First-principles data

[r²SCAN+rVV10] C10H18N2NiO8 (P2_1/c, #14): unit-cell volume = 693.4 Å³, number of atoms in the cell = 78, volume per atom = 8.890 Å³
[r2SCAN] Sc3NiIr (Pmmn, #59): unit-cell volume = 184.1 Å³, number of formula units Z = 2
[MACE-MPA-0+D3(BJ) (machine-learned potential)] Ga4Te3S (Cm): unit-cell volume = 438.0 Å³, number of formula units Z = 2, volume per atom = 27.38 Å³
[HSE06] HfMoTi2Si4 (Pm, #6): unit-cell volume = 119.5 Å³, number of formula units Z = 1, volume per atom = 14.94 Å³
[PBEsol] LiPbN (P63mc): unit-cell volume (6 atoms) = 99.72 Å³, volume per atom = 16.62 Å³
[r2SCAN] Na2UPuN4 (P2/m, #10): unit-cell volume = 119.0 Å³, number of formula units Z = 1
[r2SCAN] Ca3La (P4/nmm, #129): unit-cell volume = 334.1 Å³, number of formula units Z = 2
[r2SCAN] BiVO4 (C222_1, #20): unit-cell volume = 339.4 Å³, number of formula units Z = 4
[rVV10] Sn4H6Cl10Si4 (P-1, #2): unit-cell volume (24 atoms) = 586.6 Å³
[PET-MAD-S 1.6 (machine-learned potential)] simple cubic Sb: unit-cell volume (1 atom) = 29.27 Å³
[PET-OMat-S (machine-learned potential)] HfZrH4 (C2/m, #12): unit-cell volume = 107.2 Å³, number of formula units Z = 2
[r2SCAN] cubic GeTe: unit-cell volume = 213.1 Å³, number of formula units Z = 4
[SCAN] LiNbPtZn (F-43m, #216): unit-cell volume (16 atoms) = 226.5 Å³
[LDA] AuCuSn2 (R-3, #148): unit-cell volume (hexagonal axes) = 717.4 Å³, number of atoms in the cell = 36, volume per atom = 19.93 Å³
[r2SCAN] Hf2Ni3Al (P6_3/mmc, #194): unit-cell volume (Z = 2) = 170.2 Å³
[PET-OMat-S (machine-learned potential)] antiperovskite Cr3GaN (Pm-3m): unit-cell volume (5 atoms) = 56.03 Å³
[LDA] Sn2GeSi (Pm, #6): unit-cell volume = 317.9 Å³, number of formula units Z = 3, volume per atom = 26.49 Å³
[r2SCAN] Ca5TiSn4(BO3)10 (P-1, #2): unit-cell volume = 545.0 Å³, number of formula units Z = 1
[r²SCAN+SOC] MgRh2In (Fm-3m): unit-cell volume = 249.2 Å³, number of formula units Z = 4
[PET-OMAD-S (machine-learned potential)] Sn3PbTe4 (Pm-3m): unit-cell volume (8 atoms) = 253.2 Å³
[r2SCAN] Au2Ga2C3 (R3m, #160): unit-cell volume (hexagonal axes) = 299.0 Å³, number of atoms in the cell = 21
[PBEsol] Hf3Co4Ge2Si2 (Immm, #71): unit-cell volume = 304.6 Å³, number of formula units Z = 2, volume per atom = 13.85 Å³
[r²SCAN+rVV10] Ge2Bi5 (C2/m, #12): unit-cell volume = 860.4 Å³, number of atoms in the cell = 28
[r²SCAN+D4] AsP3S4 (R3m, #160): unit-cell volume (hexagonal axes, Z = 3) = 669.6 Å³